- SrCaScVO₆ (No. 82): PET-MAD-S 1.6+D3(BJ) (machine-learned potential) unit cell volume 233.8 Å³, number of atoms in the cell 20, volume per atom 11.69 Å³
- Sc₂ZrN₂S₂ (No. 187): PBE volume of the unit cell 120.0 Å³, number of formula units Z 1
- SrSc₂Ac₂O₇ (No. 139): PBE conventional cell volume (24 atoms) 361.2 Å³, volume per atom 15.05 Å³
- Li₂B₂O₃F₂ (No. 37): r²SCAN volume of the conventional unit cell 338.0 Å³, number of formula units Z 4
- Cu₃PSe₃S (No. 8): r2SCAN+rVV10 unit cell volume 308.8 Å³, number of formula units Z 2
- LaYIn₂O₆ (No. 31): r²SCAN unit cell volume 270.2 Å³, number of formula units Z 2
- Fe12O15(OH)6·H2O (C2): r2SCAN+U+rVV10 unit cell volume (84 atoms) 810.6 Å³, volume per atom 9.650 Å³
- Mn2ReCdGe2 (Cccm): r2SCAN+rVV10 volume of the conventional unit cell (24 atoms) 422.5 Å³
- CdAlSbSe (No. 160): PBEsol+D3(BJ) cell volume (hexagonal axes, Z = 3) 330.2 Å³, volume per atom 27.52 Å³
- CsEu₂Cl₆ (No. 162): r2SCAN+rVV10 unit cell volume 329.2 Å³, number of formula units Z 1
- ScTaN₂O (No. 26): PBEsol volume of the conventional unit cell (10 atoms) 118.8 Å³
- GdRu2Pb2 (I4/mmm): PBEsol unit cell volume (Z = 2) 223.8 Å³, volume per atom 22.38 Å³
- AgRuO₃ (No. 62): r²SCAN volume of the unit cell (20 atoms) 222.4 Å³
- La₃O (No. 167): r²SCAN cell volume V (hexagonal axes) 674.2 Å³, number of formula units Z 6, volume per atom 28.09 Å³
- KGaTe₂ (No. 43): r2SCAN+rVV10 volume of the conventional unit cell 1138 Å³, number of formula units Z 8
- SrSbAsO₆ (No. 162): r²SCAN cell volume V 244.1 Å³, number of atoms in the cell 18
- GaNbO₄ (No. 109): PET-MAD-S 1.6 (machine-learned potential) conventional cell volume 260.9 Å³, number of atoms in the cell 24
- PbAs₂S₄ (No. 166): LDA unit-cell volume (hexagonal axes) 438.4 Å³, number of atoms in the cell 21
- AgC₄N₃ (No. 63): r²SCAN cell volume V 678.1 Å³, number of atoms in the cell 32
- LaRh₃Ge₂ (No. 191): r²SCAN conventional cell volume (6 atoms) 104.9 Å³, volume per atom 17.49 Å³
- SrSc2HfO6 (P4/mmm): PBEsol unit cell volume (10 atoms) 123.7 Å³
- BeAlBS₄ (No. 62): r2SCANh volume of the conventional unit cell 458.9 Å³, number of formula units Z 4
- CsTh₆Al₇Ge₂Si₉ (No. 187): r²SCAN unit cell volume 560.5 Å³, number of atoms in the cell 25
- La2NbO4 (P4/n): r²SCAN unit cell volume 466.2 Å³, number of atoms in the cell 28
- α-quartz BeF2 (P3121): SevenNet-l3i5 (machine-learned potential) unit cell volume 103.9 Å³, number of atoms in the cell 9
- Pd: PBE unit cell volume 60.95 Å³, number of atoms in the cell 4
- Ca₁₆Y₃₁CoO₆₄ (No. 166): r²SCAN unit-cell volume (hexagonal axes) 5245 Å³, number of atoms in the cell 336
- La5Si3 (I4/mcm): optB86b-vdW cell volume (32 atoms) 870.4 Å³, volume per atom 27.20 Å³
- Co₂AgCu₂ (No. 166): r²SCAN unit cell volume (hexagonal axes, Z = 3) 187.4 Å³
- C₆H₇NO₆S₂ (No. 2): r2SCAN+rVV10 cell volume V 454.1 Å³, number of atoms in the cell 44
- MnIn (No. 191): PBEsol cell volume 113.1 Å³, number of atoms in the cell 6
- YB (No. 63): HSE06 cell volume V (8 atoms) 146.9 Å³